Cu$_{3}$Au$_{2}$ [#12] by DFT-r2SCAN -> bulk elastic modulus 157 GPa
Nb$_{2}$AsP [#44] by SevenNet-0 (machine-learned potential) -> cell volume per atom 17.2 Å³ per atom
Sr2ZnSbAs [Cmc21] by r²SCAN and r²SCAN+rVV10 -> max. EO coefficient r$_{ij}$ 1.55 pm/V, (n³r)_max 45.5 pm/V, maximum n³r/ε with ε along the applied field 2.82 pm/V
YFe2GeP [I4mm], As substituting for P, 1 in 5 by DFT-r2SCAN -> cell parameter a 3.917 angstrom, cell parameter along the c axis 9.696 angstrom, mean dopant-site bond length (CN = 4) 2.281 angstrom, volumetric strain based on volume per atom 1.297 %
Sr2BN2F [Pnma], N on B's site by r²SCAN with HSE06 band edges -> emission bandwidth at room temperature for electron capture by a center of charge +1 0.88 eV
Fe$_{2}$Rh$_{4}$InGa [#123] by DFT (LDA) -> electronic density of states near the Fermi level (within about 0.2 eV) 0.796 states/eV per atom, near-E$_{F}$ spin polarization -70.29 %, highest spin magnetic moment among all atomic sites 3.086 μB
Zr$_{3}$Mn$_{3}$Co$_{3}$SiGe$_{2}$ [#44] by r²SCAN-L -> calculated band gap E$_{g}$ 0.25 eV
Hf6NiSb2 [P-62m] by DFT-r2SCAN (remark: metallic, and in good metals electrons carry most of the heat) -> electronic thermal conductivity κ$_{e}$ at room temperature estimated using the Wiedemann-Franz law 16 W/(m·K), Pugh's ratio B/G 1.71, speed of sound (longitudinal) 4.38 km/s, transverse wave speed c$_{T}$ 2.51 km/s, Debye-averaged speed of sound 2.79 km/s, Debye temperature T$_{D}$ 303 K, κ$_{min}$ 0.70 W/(m·K)
β-Si$_{3}$N$_{4}$, O$_{i}$-B$_{Si}$ associate by DFT-r2SCAN (remark: B_Si–O_i can rearrange into a lower defect) -> metastable ε(-1/-2) − E$_{v}$ 3.02 eV
Lu(SeO3)F [P21/m], F on O's site, site 2e at 0.08 0.25 0.47 by r²SCAN with HSE06 band edges -> ZPL energy for electron capture by the +1 charge state 3.17 eV, relaxation energy for electron capture in charge state +1 2.12 eV, mean phonon energy ħω for electron capture at q = +1 59 meV, lower limit on the Huang–Rhys factor for electron capture by a center of charge +1 36.1, classical activation energy for non-radiative electron capture by a centre of charge +1 0.13 eV, PL peak position for radiative electron capture by the +1 charge state 1.05 eV
Y$_{2}$Se$_{2}$S [#71] by strained cells' levels (r²SCAN, without spin-orbit coupling) -> deformation potential constant for holes 2.5 eV
B$_{2}$C$_{18}$O$_{4}$F$_{12}$ [#14] by r²SCAN+rVV10 -> density ρ 2.25 g/cm³, decomposition energy (negative if stable) 224 meV/atom, E$_{coh}$ per atom 5.92 eV atom⁻¹
TiNiCu [#62] by DFT-r2SCAN -> volume-specific absorption cross-section σ$_{abs}$/V of a small sphere in H₂O (400–700 nm) 8.3 μm²/μm³, volume-specific absorption cross-section σ$_{abs}$/V of a small sphere in H₂O (700–1350 nm) 4.0 μm²/μm³
wurtzite BeO [P63mc], B on Be's site next to Li on Be's site by DFT-HSE06 (remark: B_Be–Li_Be(-6) can rearrange into a lower defect; some electrons of B_Be–Li_Be(-6) may be the host's own; B_Be–Li_Be(-6) may not be converged; shallow levels aren't counted) -> most negative stable charge state -6 e
Y$_{2}$MgGe$_{2}$ [#127] by DFT-r2SCAN -> calculated band gap E$_{g}$ 0.00 eV
cubic Cu(111) on top of cubic Na$_{2}$Te(111) by r²SCAN+rVV10 (remark: this method failed a lab check: work of separation) -> work per unit area to separate the interface into two free surfaces 0.586 J/m2
ZnNiO$_{2}$ [#227] by r²SCAN+U -> density ρ 6.86 g/cm³, decomposition energy (negative if stable) 62 meV/atom
K$_{2}$PbUO$_{6}$ [#225] by DFT-r2SCAN -> max. NQR freq. (O) 1.53 MHz
Hf$_{2}$Fe$_{3}$Co [#166] by r²SCAN + spin-orbit coupling -> orbital moment of Co for c-axis magnetisation 0.114 μB, μ$_{orb}$ of Fe (spins ∥ a) 0.057 μB, μ$_{orb}$ of Co (spins ∥ a) 0.076 μB
LaNi$_{2}$Sn$_{2}$ [#139], (103) slab, top layer Ni, then Sn by DFT-r2SCAN -> specific surface energy 0.78 J/m2
Au$_{2}$Bi$_{2}$Sb [#166] by r²SCAN+rVV10 -> C11 109 GPa, C12 59.8 GPa, C13 77.0 GPa, C33 86.0 GPa, C44 42.2 GPa, C14 -28.4 GPa
Ca10(O2)(PO4)6 [P-3] by r²SCAN shifted to the HSE06 gap -> n$_{∞}$ 1.66, optical dielectric constant 2.75, index of refraction n for 589 nm light 1.67, optical birefringence (λ → ∞) 0.015, 589 nm birefringence 0.015, Abbe number 75
Ni$_{14}$CuZn [#38] by DFT-r2SCAN -> EFG V$_{zz}$ (Cu) 1.92 ×10²¹ V/m², asymmetry parameter of the electric field gradient at Cu 0.42, abs(C$_{Q}$) for Cu 10.2 MHz, max. NQR freq. (Cu) 5.25 MHz, EFG V$_{zz}$ (Zn) 1.10 ×10²¹ V/m², asymmetry parameter of the electric field gradient at Zn 0.32
Ca3Ir2Ga4 [C2/m] by DFT-r2SCAN -> Ir–Ga nearest-neighbor distance 2.50 angstrom, Ca–Ga nearest-neighbor distance 3.07 angstrom